Compound & Symmetry & Functional & Remark & Magnetic moment [μB/formula unit] \\
\hline
Mn2NOs & P-6m2, No. 187 & OFR2 & - & 0.00 \\
CaYZn4 & Imm2 & r2SCAN & - & 0.00 \\
N3NbSi & P3m1, No. 156 & r2SCAN+rVV10 & - & 0.00 \\
Ni6RhV & Cmmm, No. 65 & r2SCAN & - & 2.34 \\
BeLa2O4 & P2_1/c, No. 14 & HSEsol & - & 0.00 \\
AsPSi2 & R3m, No. 160 & r2SCAN+rVV10 & - & 0.00 \\
B4CaMn & Cmmm, No. 65 & r2SCAN & - & 0.00 \\
InNiPt6 & P4/mmm, No. 123 & r2SCAN & - & 0.00 \\
NaBiCr2O8 & I-4m2 & r2SCAN & - & 0.00 \\
CsN2Nb & I-42d, No. 122 & r2SCAN & - & 0.00 \\
Y2Ni3Ga & R-3m & r2SCAN & - & 0.00 \\
TiAuIn & P-4m2 & r2SCAN & - & 0.00 \\
AlAs3Ga2MgMn6 & P-6m2, No. 187 & LDA & another spin order may be lower & 11.05 \\
C12H12ClCuN5O6 & P-1, No. 2 & r2SCAN+rVV10 & - & 0.00 \\
CoLa2Sr & R3m, No. 160 & r2SCAN & - & 0.34 \\
GeO4Pb & I4_1/a, No. 88 & r2SCAN & - & 0.00 \\
Ni4RuV & Cmcm, No. 63 & r2SCAN & - & 0.00 \\
Rh2Co3PtAl2 & Pmmm & r2SCAN+rVV10 & another spin order may be lower & 6.62 \\
Fe3Ni & Pm-3n, No. 223 & PBEsol+SOC & - & 8.19 \\
FeMnPt6 & Fm-3m, No. 225 & r2SCAN & another spin order may be lower & 9.58 \\
Mg2CuGa4 & P4/mmm & r2SCAN & - & 0.00 \\
SrBeTiPb2 & P4/nmm & PBE & doubtful; another spin order may be lower & 1.40 \\
brannerite-type manganese metavanadate & - & r2SCAN & - & 5.00 \\
β-Mn-type Al2CMo3 & - & r2SCAN & - & 0.00 \\